Simulation summary

tetragonal HfNb2N (P4/nmm); r²SCAN+D3(BJ); unit cell volume (8 atoms) 119.1 Å³
orthorhombic TiTa3B4 (Pmm2); DFT (r2SCAN); unit cell volume 88.32 Å³; number of formula units Z 1
PdSbF6 (Fm-3m); PET-MAD-S 1.6 (machine-learned potential); unit cell volume (32 atoms) 597.9 Å³
Sc2GaN3 (I4/mmm); PET-MAD-S 1.6 (machine-learned potential); unit cell volume 129.3 Å³; number of formula units Z 2
monoclinic Fe2Au4Pd3 (C2/m); HSE03; unit cell volume (Z = 2) 288.4 Å³
rhombohedral BaBi2Te4 (R-3m); vdW-DF3-opt1; unit cell volume (hexagonal axes) 761.9 Å³; number of formula units Z 3
rhombohedral InAl3O6 (R32); DFT (r2SCAN); unit cell volume (hexagonal axes) 569.4 Å³; number of formula units Z 6
monoclinic Mo2SnPbO8 (P21); hybrid DFT (HSE06); unit cell volume (Z = 2) 426.6 Å³; volume per atom 17.77 Å³
monoclinic TaPt5 (P2/m); DFT (r2SCAN); unit cell volume (Z = 1) 93.29 Å³; volume per atom 15.55 Å³
orthorhombic Zr2CoPd3Ge3 (Amm2); hybrid DFT (HSE06); unit cell volume 286.8 Å³; number of formula units Z 2; volume per atom 15.93 Å³
hexagonal CsTbS2 (P63/mmc); DFT (r2SCAN); unit cell volume (8 atoms) 234.4 Å³
rocksalt CeS; vdW-DF-cx; unit cell volume (8 atoms) 177.8 Å³
monoclinic Fe2MnNi (P2/m); DFT (PBEsol) (remark: doubtful); unit cell volume 41.53 Å³; number of atoms in the cell 4
trigonal GeSiO4 (P321); DFT (PBEsol); unit cell volume 202.5 Å³; number of formula units Z 2
tetragonal ThTcRuP2 (P4/nmm); DFT (r2SCAN); unit cell volume 167.9 Å³; number of atoms in the cell 10
tetragonal Pd2AuTl (P4/mmm); DFT (r2SCAN); unit cell volume (Z = 1) 69.20 Å³
monoclinic Cu2NCl (C2); DFT (PBEsol); unit cell volume 127.8 Å³; number of atoms in the cell 8
trigonal In2WO6 (P-31m); DFT (PBEsol); unit cell volume 106.4 Å³; number of formula units Z 1
monoclinic Ca8PdZn2 (C2/m); DFT (r2SCAN); unit cell volume (22 atoms) 683.3 Å³
cubic PtPd6Au (Fm-3m); DFT (r2SCAN); unit cell volume (Z = 4) 487.8 Å³
monoclinic Ba2GaSnP (P21/m); r²SCAN+rVV10; unit cell volume 343.9 Å³; number of atoms in the cell 10; volume per atom 34.39 Å³
tetragonal TlY5Te4 (I4/m); DFT (r2SCAN); unit cell volume (Z = 2) 592.8 Å³
tetragonal CuSn3O4 (P4mm); rev-vdW-DF2; unit cell volume 133.9 Å³; number of atoms in the cell 8
triclinic ZnHg2S2Se (P1); Stillinger-Weber (force field); unit cell volume (12 atoms) 291.3 Å³; volume per atom 24.28 Å³